CuMgHg2GaTe5 (C2221), temperature: 300 / r2SCAN+rVV10 / phonon thermal conductivity along the c axis at 300 K from r2SCAN Boltzmann transport calculations 0.94 W/mK
ordered In0.5Al0.5Sb (I-42d), temperature: 300 / r2SCAN+rVV10 / phonon thermal conductivity along the c axis at 300 K from r2SCAN Boltzmann transport calculations 13.74 W/mK
GaAlF6 (R-3), temperature: 300 / DFT-r2SCAN / phonon thermal conductivity along the c axis at 300 K from r2SCAN Boltzmann transport calculations 15.36 W/mK
ordered Cs0.5Rb0.5CdAlTe3 (C2/c), temperature: 300 / DFT-r2SCAN / phonon thermal conductivity along the c axis at 300 K from r2SCAN Boltzmann transport calculations 0.16 W/mK